First-principles data

Crystal	Symmetry	Method	Remark	Result
trigonal W2Ta2S3Se5	P3m1, #156	rVV10	-	volume of the unit cell 252.6 Å³; number of atoms in the cell 12; volume per atom 21.05 Å³
monoclinic Cs2KRbO4Cl2	Cm, #8	r2SCAN	-	volume of the unit cell 564.6 Å³; number of atoms in the cell 20; volume per atom 28.23 Å³
cubic TaRu3	Pm-3m, #221	r2SCAN	-	volume of the unit cell (Z = 1) 58.43 Å³
orthorhombic ZnGeP2	Pna21, #33	r2SCAN	-	volume of the unit cell (16 atoms) 318.6 Å³
tetragonal Ti2V2Ir	I4/mmm, #139	r2SCAN	-	volume of the unit cell (10 atoms) 144.6 Å³; volume per atom 14.46 Å³
orthorhombic VSe	Cmcm, #63	PBEsol	-	volume of the unit cell (Z = 4) 133.8 Å³
tetragonal SrCu2O2	I41/amd, #141	BEEF-vdW	-	volume of the unit cell 311.0 Å³; number of formula units Z 4
cubic Hf3SnO8	P-43m, #215	PBEsol	doubtful: two programs disagree under PBEsol	volume of the unit cell 131.8 Å³; number of formula units Z 1
MgCdZn2S4	P3m1	PBE+D3(BJ)+U	-	volume of the unit cell 168.5 Å³; number of atoms in the cell 8
TiV2NbO8	Cmmm	PBE	-	volume of the unit cell 258.3 Å³; number of formula units Z 2; volume per atom 10.76 Å³
cubic IrS2	Fd-3m, #227	r2SCAN	-	volume of the unit cell (48 atoms) 944.6 Å³
rhombohedral LaBiRuAlO6	R3, #146	MACE-MPA-0 (machine-learned potential)	-	volume of the unit cell (hexagonal axes) 362.5 Å³; number of formula units Z 3
monoclinic SnGeSi3	Cm, #8	PBEsol	-	volume of the unit cell 463.1 Å³; number of formula units Z 4
monoclinic InGaAl2N3Sb	Pm, #6	r2SCAN	-	volume of the unit cell 134.9 Å³; number of atoms in the cell 8
cubic LuRh2In	Fm-3m, #225	r2SCAN	-	volume of the unit cell (Z = 4) 277.0 Å³
monoclinic SbN2Se2	C2/m, #12	r2SCAN+D3(BJ)	-	volume of the unit cell (Z = 2) 253.4 Å³
CsGdF4	Pnma	r2SCAN	-	volume of the unit cell (24 atoms) 399.1 Å³
hexagonal Y3CoSi5	P-62m, #189	r2SCAN+rVV10	-	volume of the unit cell (Z = 1) 159.0 Å³; volume per atom 17.67 Å³
tetragonal TiMo	I4/mmm, #139	r2SCAN+SOC	-	volume of the unit cell 255.1 Å³; number of atoms in the cell 16
Ba2Ca2Sn2AsP3	Cm	MACE-MPA-0 (machine-learned potential)	-	volume of the unit cell 584.4 Å³; number of atoms in the cell 20
tetragonal RbReO4	I41/amd, #141	r2SCAN	-	volume of the unit cell 470.9 Å³; number of atoms in the cell 24
monoclinic WSSe	Pm, #6	r2SCAN+rVV10	-	volume of the unit cell 233.6 Å³; number of atoms in the cell 12
trigonal MoHfC2	P-3m1, #164	LDA	-	volume of the unit cell (4 atoms) 45.61 Å³
tetragonal GeSiS4	I-4, #82	r2SCAN	-	volume of the unit cell 279.2 Å³; number of atoms in the cell 12; volume per atom 23.27 Å³